First-principles data

When MnO$_4$Se [I$\bar{4}$] is calculated with r2SCAN+U, the volume of the conventional unit cell (Z = 2) is 230.0 Å³.

We ran r2SCAN+D3(BJ) on WMo2S5Te [P3m1] and found that its volume of the conventional unit cell is 170.6 Å³, its number of atoms in the cell is 9 and its volume per atom is 18.95 Å³.

When Al$_4$Ca$_2$CuPd [Amm2] is calculated with r2SCAN, the volume of the conventional unit cell is 313.2 Å³ and the number of atoms in the cell is 16.

We ran PBEsol on Al$_6$AsSbTe$_4$ [C2/m] and found that its volume of the conventional unit cell (24 atoms) is 549.3 Å³.

When O$_7$ThV$_2$ [P2$_1$/m] is calculated with r2SCAN+U, the volume of the conventional unit cell (20 atoms) is 343.2 Å³ and the volume per atom is 17.16 Å³.

We ran HSE06 on Cs2BaP2O7 [R-3m] and found that its volume of the conventional unit cell (hexagonal axes, Z = 3) is 718.2 Å³.

We ran PBEsol on AlIr$_2$SrTa [I$\bar{4}$m2] and found that its volume of the conventional unit cell is 197.0 Å³ and its number of formula units Z is 2.

We ran PET-MAD-S 1.6 (machine-learned potential) on PtTa$_5$ [C2/m] and found that its volume of the conventional unit cell (Z = 2) is 208.7 Å³ and its volume per atom is 17.39 Å³.